KIn4I5 (I4/m) / HSE06 / calculated VBM–CBM gap: 2.1 eV
Ca2YCu9 (P6_3/mmc) / r²SCAN / calculated VBM–CBM gap: 0.0 eV
TaPdHg2 (P4/mmm) / LDA / calculated VBM–CBM gap: 0.0 eV
NbPt2S4Se2 (C2/m), under an applied pressure of 4.5 GPa / GFN1-xTB (tight binding) / calculated VBM–CBM gap: 0.0 eV